Simulation summary

Calculations on RbBiGeS4 (P2_1/c) with B3LYP (remark: it relaxed far from the starting structure) yield a cell volume V of 914.5 Å³ and a number of atoms in the cell of 28.
With GGA-PBE, we obtain for tetragonal BaTiO3 (P4mm) a cell volume V of 67.14 Å³, a number of atoms in the cell of 5 and a volume per atom of 13.43 Å³.
Calculations on defect-spinel Al2S3 with vdW-DF3-opt2 yield a cell volume V of 1485 Å³ and a number of formula units Z of 16.
With r²SCAN, we obtain for B1 NaCl (remark: doubtful) a cell volume V of 173.8 Å³ and a number of atoms in the cell of 8.
With r²SCAN, we obtain for monoclinic Ga2S3 (Cc) a cell volume V of 439.4 Å³ and a number of formula units Z of 4.
Calculations on BaAuInO4 (Pnna) with r²SCAN yield a cell volume V (Z = 4) of 447.2 Å³.
With DFT-LDA, we obtain for TaNbAu (P4/nmm) a cell volume V (Z = 2) of 102.1 Å³.
Calculations on ScHf2Fe9 (R-3m) with GGA-PBEsol yield a cell volume V (hexagonal axes, Z = 3) of 464.4 Å³.
Calculations on Mg2ZnO3 (Cmc2_1) with BEEF-vdW yield a cell volume V (Z = 4) of 296.7 Å³ and a volume per atom of 12.36 Å³.
Calculations on tetragonal Mn2Sb with r2SCAN+D4 yield a cell volume V of 110.5 Å³, a number of formula units Z of 2 and a volume per atom of 18.41 Å³.
With r²SCAN, we obtain for Lu2Al2GaN5 (R-3m) a cell volume V (hexagonal axes, 30 atoms) of 315.9 Å³.
Calculations on Co2NiIr3 (P-62m) with r²SCAN yield a cell volume V of 77.16 Å³, a number of formula units Z of 1 and a volume per atom of 12.86 Å³.
With r²SCAN, we obtain for Sc2ZrAg (P4/mmm) a cell volume V of 87.44 Å³, a number of formula units Z of 1 and a volume per atom of 21.86 Å³.
Calculations on AlSiS3 (P-31m) with r2SCAN+rVV10 yield a cell volume V of 195.9 Å³ and a number of atoms in the cell of 10.
Calculations on Lu3SeS2 (P-3m1) with HISS yield a cell volume V (Z = 1) of 121.4 Å³.
Calculations on YSc2AlN4 (R-3m) with DFT-LDA yield a cell volume V (hexagonal axes) of 262.7 Å³ and a number of atoms in the cell of 24.